DFT results

Q: What does HSE06 + SOC give for NaCl-type tin(II) sulfide?
A: The Seebeck coefficient α at room temperature without doping is -47 uV/K, the Seebeck coefficient α at 600 K without doping is -25 uV/K and the Seebeck coefficient α at 900 K without doping is -13 uV/K.

Task: estimate the r2SCAN + SOC result for HgS (P63/m) (remark: The undoped crystal's own electrons and holes change the coefficient by 10 μV/K or more up to 10¹⁸ per cm³ at 300 K, up to 10¹⁹ at 600 K and up to 10²⁰ at 900 K, and the second set's often at heavier doping and lower temperature too. Those values, of which some even have their sign reversed, hang on the gap, and on giving electrons and holes the same relaxation time. r2SCAN usually makes a gap too narrow. HSE06 gives these bands a gap of 0.67 eV).
Answer: intrinsic S_aa(300 K) -195 uV/K, intrinsic S_aa(600 K) -156 uV/K, intrinsic S_aa(900 K) -153 uV/K, S_c (undoped, 600 K) -2 uV/K and S_c (undoped, 900 K) 1 uV/K

Task: estimate the HSE06 + SOC result for Ag2CdGeO4 (No. 82).
Answer: intrinsic S_aa(600 K) -388 uV/K, intrinsic S_aa(900 K) -296 uV/K, S_c (undoped, 600 K) -672 uV/K and S_c (undoped, 900 K) -479 uV/K

Task: estimate the HSE06 + SOC result for barium yttrium gallium telluride (Ba2YGaTe5) (No. 36).
Answer: Seebeck coefficient α at 600 K without doping -311 uV/K and Seebeck coefficient α at 900 K without doping -238 uV/K

Task: estimate the HSE06 + SOC result for strontium yttrium copper selenide (SrYCuSe3) (No. 63).
Answer: Seebeck coefficient α at 900 K without doping -274 uV/K

Q: What does r2SCAN + SOC give for AsSe2Te (No. 1) (remark: The undoped crystal's own electrons and holes change the coefficient by 10 μV/K or more up to 10¹⁸ per cm³ at 900 K, and the second set's often at heavier doping and lower temperature too. Those values hang on the gap, and on giving electrons and holes the same relaxation time. r2SCAN usually makes a gap too narrow. HSE06 gives these bands a gap of 1.35 eV)?
A: The Seebeck coefficient along the most conductive principal axis at 600 K without doping is -625 uV/K, the Seebeck coefficient along the most conductive principal axis at 900 K without doping is -452 uV/K, the zero-doping Seebeck coefficient at 600 K in the second most conductive principal direction is 384 uV/K, the zero-doping Seebeck coefficient at 900 K in the second most conductive principal direction is 225 uV/K, the Seebeck coefficient S of the undoped material at 600 K along the principal axis of lowest conductivity is 298 uV/K and the Seebeck coefficient S of the undoped material at 900 K along the principal axis of lowest conductivity is 142 uV/K.

Task: estimate the r2SCAN + SOC result for bulk Janus 3R-molybdenum sulfide selenide (remark: The undoped crystal's own electrons and holes change the coefficient by 10 μV/K or more up to 10¹⁸ per cm³ at 900 K, and the second set's often at heavier doping and lower temperature too. Those values hang on the gap, and on giving electrons and holes the same relaxation time. r2SCAN usually makes a gap too narrow. HSE06 gives these bands a gap of 1.33 eV).
Answer: intrinsic S_aa(600 K) -72 uV/K, intrinsic S_aa(900 K) -32 uV/K, S_c (undoped, 600 K) -188 uV/K and S_c (undoped, 900 K) -124 uV/K

Task: estimate the HSE06 + SOC result for Cu2GaInSe2Te2 (No. 5).
Answer: Seebeck coefficient α at 600 K without doping -456 uV/K and Seebeck coefficient α at 900 K without doping -309 uV/K